With r²SCAN, we obtain for D03 TaW3 (remark: without LO-TO splitting) a highest zone-center phonon frequency of 207 cm-1.